* PuBr2Cl2 (Cmmm): r2SCAN+rVV10 hole effective mass along the b axis 1.9 m₀, effective hole mass parallel to a 7.5 m₀, effective hole mass along the crystallographic c axis 7.6 m₀
* ThMoC2 (Pnma): derived from the RPA on the volume (on r2SCAN's orbitals) RPA partial density of Th 6.82 g cm⁻³
* tetragonal Sr$_{2}$CuInO$_{3}$S (P4/nmm), (102) face, terminated by O over In, SrO and Cu: r2SCAN surface energy per unit area 0.73 J m-2
* tetragonal tantalum arsenide (001)/cubic Sc$_{4}$C$_{3}$(100) stack: r2SCAN+rVV10 minimum interfacial distance 2.08 angstrom